DFT results

1. MgTi6S12 in C2/m: r2SCAN meta-GGA dNN(Ti–S) 2.38 angstrom, dNN(Mg–S) 2.57 angstrom
2. NaYP2S6 in P-1, no. 2: r2SCAN meta-GGA inverse volume compressibility 28.1 GPa
3. LiCa7Zr8(BO3)16 in P1, no. 1: PBE0 formation energy -3.0 eV/atom
4. Hf5Te4(110) grown on AgScSe2(10-14): r²SCAN+rVV10 minimum interfacial distance 2.52 angstrom, interfacial dipole -2.53 eV
5. NbMoCr3C2 in Cm, -1% uniaxial strain along [001]: r2SCAN meta-GGA cell volume per atom 11 Å³ per atom
6. Y2Br2Cl in C2/m, no. 12: r²SCAN+rVV10 electron DOS effective mass 3.4 m₀, effective DOS Nc (T = 300 K) 1.5e+20 per cm³, energy separation to the next conduction band 0.04 eV, effective mass of a hole (m*h) 6.2 m₀, mh* (DOS) 9.4 m₀, VB effective density of states at 300 K 7.2e+20 per cm³
7. Sn2NiF6 (10-10) surface in P-3, no. 147, 15.2 Å slab: DFT (PBEsol) surface electron affinity χ 4.5 eV
8. SnS2(0001) grown on ZnTe(110): r²SCAN+rVV10 work of interfacial separation 0.175 J m⁻², minimum interfacial distance 3.55 angstrom, interfacial dipole 0.0430 eV
9. SrAg8In4 in I4/mmm: r2SCAN meta-GGA dNN(Ag–In) 2.84 angstrom, first-neighbor distance r(Ag–Ag) 2.85 angstrom, dNN(Sr–Ag) 3.43 angstrom
10. Cu3GeO2(PO4)2 in P2_1/m, no. 11: r2SCAN meta-GGA net magnetic moment μ 0.0 Bohr magnetons per atom
11. Tl3Rh2NpSe6 in C2/m, no. 12: r2SCAN meta-GGA dNN(Rh–Se) 2.52 angstrom, dNN(Np–Se) 2.81 angstrom, dNN(Tl–Se) 3.25 angstrom
12. Cd2HgZn3Te6 in P3m1: GLLB-SC theoretical energy band gap 0.9 eV
13. Zn2SbAs in P212121: r²SCAN+rVV10 net magnetic moment μ 0.0 Bohr magnetons per atom
14. Fe2Ni6Cu in C2/m, no. 12: r2SCAN meta-GGA elastic constant C44 132 GPa, elastic constant C55 79.1 GPa, elastic constant C66 134 GPa, elastic constant C15 40.9 GPa, elastic constant C25 -5.6 GPa, elastic constant C35 -40.7 GPa
15. RuGa2 in Fddd, at 600 K: r2SCAN meta-GGA Λ_median of heat-carrying phonons 9.3 nm, median velocity of the phonons responsible for heat conduction 2.7 km s⁻¹, median phonon lifetime (heat-carrying modes) 2.9 ps
16. CsCl-type YSb: r²SCAN+rVV10 per-atom electron population of the occupied Y(4d) states 2.0, per-atom electron population of the occupied Sb(5s) states 1.6, mean energy of the filled antimony 5s states measured from the Fermi level -9.41 eV, per-atom electron population of the occupied Sb(5p) states 3.8, mean energy of the filled antimony 5p states measured from the Fermi level -2.64 eV
17. K2Mn3S4 in P2/c, no. 13: r²SCAN shifted to the HSE06 gap direct absorption onset at α = 1 μm⁻¹ 3.59 eV, theoretical onset energy in excess of the band gap Eg 0.23 eV, direct absorption onset at α = 10 μm⁻¹ 3.98 eV, linear absorption coefficient (direct transitions, 589 nm) 0.00 per μm, ideal solar cell efficiency for a 0.5 μm thick absorber with direct absorption only 1.0 %
18. SiAlCaON glass (23.4 at.% Si, 9.2 at.% Al, 5.8 at.% Ca, 51.7 at.% O and 9.9 at.% N): r²SCAN+rVV10 (remark: a learned potential made the glass) mass density 2.64 g/cm3
19. Zr2PdPt in Pmn21: r2SCAN meta-GGA interband contribution to ε2 at 3 eV 11, interband contribution to ε2 at 5 eV 10
20. LaNiBi in F-43m: r2SCAN meta-GGA distance to the convex hull 115 meV per atom, cohesive energy 4.38 eV/atom, ρ 8.96 g/cm3, energy of formation including the spin-orbit interaction -0.732 eV/atom
21. AlSiP3 in Pnma, no. 62: r²SCAN + SOC (remark: The undoped crystal's own electrons and holes change the coefficient by 10 μV/K or more up to 10¹⁸ per cm³ at 600 K and up to 10¹⁹ at 900 K, and the second set's often at heavier doping and lower temperature too. Those values hang on the gap, and on giving electrons and holes the same relaxation time. r2SCAN usually makes a gap too narrow. HSE06 gives these bands a gap of 0.87 eV) undoped Seebeck coefficient α at 300 K (scattering rate ∝ DOS) -610 μV/K, undoped Seebeck coefficient α at 600 K (scattering rate ∝ DOS) -321 μV/K, undoped Seebeck coefficient α at 900 K (scattering rate ∝ DOS) -208 μV/K
22. ScTe3 in P21/m: r²SCAN+rVV10 plasma energy 3.20 eV, Fermi-surface rms average of vF 6.39 ×10⁵ m/s, ρ0 × λ 31.9 ×10⁻¹⁶ Ω m², minimum plasma energy ħω_p 0.51 eV, maximum plasma energy ħω_p 4.90 eV, electrical resistivity times electron mean free path (ρ·λ) for transport along the best axis 14.0 ×10⁻¹⁶ Ω m²
23. CaMg5As4 in P-3m1, no. 164: r2SCAN meta-GGA average phonon frequency of the Ca atoms 162 cm⁻¹, average phonon frequency of the Mg atoms 227 cm⁻¹, average phonon frequency of the As atoms 146 cm⁻¹
24. LaAu2Si2 in I4/mmm: r2SCAN meta-GGA spectral reflectance R(λ) at 450 nm 52 %, spectral reflectance R(λ) at 550 nm 53 %, spectral reflectance R(λ) at 633 nm 49 %, spectral reflectance R(λ) at 650 nm 49 %
25. Ba2SrSn2As4 in C2/m, no. 12: r²SCAN+rVV10 mean Bader charge on barium atoms 1.34 e, mean Bader charge on strontium atoms 1.41 e, mean Bader charge on tin atoms 0.41 e, mean Bader charge on arsenic atoms -1.23 e
26. ErHg (211) surface in Pm-3m, no. 221: r2SCAN meta-GGA workfunction 3.5 eV
27. Sc3ZrCo3Pd4Sn4 in R3m: r2SCAN meta-GGA shear modulus 52 GPa, E-modulus 136 GPa
28. MgTa2S4 in Imm2, no. 44, 4 GPa: PET-MAD-S 1.6 (machine-learned potential) cell volume per atom 18 Å³ per atom
29. SbSeO in I4/mmm, no. 139: HSE06 hybrid DFT (remark: doubtful) effective mass of electrons 0.27 m₀
30. Sc2ZrCo2 in P4/mbm, no. 127: r²SCAN + SOC Co orbital magnetic moment (spin quantization axis along [1 −1 0]) 0.046 μ_B, orbital moment μL of Sc for spins parallel to the c axis 0.000 μ_B, orbital moment μL of Co for spins parallel to the c axis 0.041 μ_B
31. Sc2TiN3 in I4/mmm: r2SCAN meta-GGA r2SCAN square-wire resistivity ρ (w = 8 nm, T = 300 K, any SOC correction included) 25.4 μΩ-cm, Drude relaxation time at 300 K (r2SCAN, with any spin-orbit correction) 10.6 fs, phonon-limited resistivity at 77 K from the Ziman formula (r2SCAN, including any spin-orbit correction) 1.50 μΩ-cm, Drude plasma energy at the r2SCAN level, with any correction for the spin-orbit interaction 5.00 eV, (1/ρ)(dρ/dT) of the phonon-limited resistivity at 300 K in r2SCAN with any SOC correction 0.447 % per K, resistivity anisotropy ρ_max/ρ_min (r2SCAN, with any spin-orbit correction) 1.44
32. MgCoGaO4 (110) surface in Imma, no. 74, on: cation: r2SCAN meta-GGA energy change upon CO adsorption on a metal or metalloid ion -1.27 eV